[r2SCAN] Ga9Au5Cs (P6_3/mmc): ⟨q_Bader⟩(Cs) = 0.76 e, ⟨q_Bader⟩(Au) = -0.97 e, ⟨q_Bader⟩(Ga) = 0.46 e
[r2SCAN+rVV10] C6H5IO (P2_1/c): ⟨q_Bader⟩(C) = -0.08 e, ⟨q_Bader⟩(H) = 0.07 e, ⟨q_Bader⟩(O) = -1.10 e, ⟨q_Bader⟩(I) = 1.20 e
[r2SCAN] PdRb2F6 (Fm-3m): ⟨q_Bader⟩(Rb) = 0.92 e, ⟨q_Bader⟩(Pd) = 1.85 e, ⟨q_Bader⟩(F) = -0.62 e
[r2SCAN] La3PdGe2 (Pnma): ⟨q_Bader⟩(La) = 1.36 e, ⟨q_Bader⟩(Pd) = -1.05 e, ⟨q_Bader⟩(Ge) = -1.51 e
[r2SCAN] Eu6NpO12 (R-3): ⟨q_Bader⟩(Eu) = 2.06 e, ⟨q_Bader⟩(Np) = 2.78 e, ⟨q_Bader⟩(O) = -1.26 e
[r2SCAN+rVV10] Cs2GeI2Cl4 (I4/mmm): ⟨q_Bader⟩(Cs) = 0.86 e, ⟨q_Bader⟩(Ge) = 1.59 e, ⟨q_Bader⟩(I) = -0.39 e, ⟨q_Bader⟩(Cl) = -0.63 e
[r2SCAN] GdRb2CsF6 (C2/m): ⟨q_Bader⟩(Cs) = 0.92 e, ⟨q_Bader⟩(Rb) = 0.91 e, ⟨q_Bader⟩(Gd) = 2.30 e, ⟨q_Bader⟩(F) = -0.84 e
[r2SCAN+rVV10] TiAcTlS4 (P2_1/m): ⟨q_Bader⟩(Tl) = 0.68 e, ⟨q_Bader⟩(Ac) = 2.09 e, ⟨q_Bader⟩(Ti) = 1.76 e, ⟨q_Bader⟩(S) = -1.13 e